PBE predicts that HfVGe (I4/mmm) has a unit cell volume (12 atoms) of 200.2 Å³.
AM05 gives HfTiPd2Cu2Al2 (P-4m2) a unit cell volume of 117.1 Å³ and a number of atoms in the cell of 8.
r²SCAN+rVV10 predicts that Y4CuTe3 (R-3m) has a unit cell volume (hexagonal axes, 24 atoms) of 661.9 Å³.
r2SCAN predicts that NiGe2 (Pnnm) has a unit cell volume of 91.98 Å³, a number of formula units Z of 2 and a volume per atom of 15.33 Å³.
MACE-MPA-0+D3(BJ) (machine-learned potential) gives InGa2Al2P5 (Pm) a unit cell volume of 426.0 Å³, a number of formula units Z of 2 and a volume per atom of 21.30 Å³.
MACE-MPA-0 (machine-learned potential) predicts that TaCu6Al5 (Cmmm) has a unit cell volume (24 atoms) of 329.1 Å³.
r2SCAN gives ScGaAu2O6 (P2/m) a unit cell volume of 121.8 Å³, a number of formula units Z of 1 and a volume per atom of 12.18 Å³.
r2SCAN predicts that Ni2AlSi3 (Pn-3m) has a unit cell volume (Z = 2) of 158.9 Å³.